When Mo2Ru6B (Fm-3m) is calculated with r2SCAN, the DOS at the Fermi level is 0.50 per eV per atom.

We ran r2SCAN on Rb2K3TeO6 (C2/m) and found that its DOS at the Fermi level is 0.80 per eV per atom.

We ran r²SCAN+rVV10 on Sr6PtBi2 (P-62m) and found that its DOS at the Fermi level is 0.34 per eV per atom.

When Ba6Ga5N (R-3c) is calculated with r2SCAN, the DOS at the Fermi level is 0.55 per eV per atom.

When LaRhSi (P4/nmm) is calculated with r2SCAN, the DOS at the Fermi level is 0.16 per eV per atom.

When Ca2LaNi (Cmcm) is calculated with r2SCAN, the DOS at the Fermi level is 0.98 per eV per atom.

We ran r2SCAN on Ta2IrSi2 (C2/m) and found that its DOS at the Fermi level is 0.29 per eV per atom.

When Sc3Ni4Ge2Si2 (Immm) is calculated with r2SCAN, the DOS at the Fermi level is 0.41 per eV per atom.

We ran r2SCAN on Sc4Ge2O (I4/mmm) and found that its DOS at the Fermi level is 0.40 per eV per atom.

We ran r²SCAN+rVV10 on BaMn4Se8 (R-3m) and found that its DOS at the Fermi level is 0.63 per eV per atom.

When Ti3NbB4 (Pm) is calculated with r2SCAN, the DOS at the Fermi level is 0.42 per eV per atom.

When Pd12Au3Al (P4/mmm) is calculated with r2SCAN, the DOS at the Fermi level is 1.01 per eV per atom.

We ran r2SCAN on TiNi4Al3 (P4/mmm) and found that its DOS at the Fermi level is 0.53 per eV per atom.

We ran r2SCAN on Sc6Ge5 (Ibam) and found that its DOS at the Fermi level is 0.50 per eV per atom.

We ran r2SCAN on Sr2Ir2In3Sn (Cm) and found that its DOS at the Fermi level is 0.44 per eV per atom.

When SrPd2Bi2 (P4/nmm) is calculated with r²SCAN+rVV10, the DOS at the Fermi level is 0.45 per eV per atom.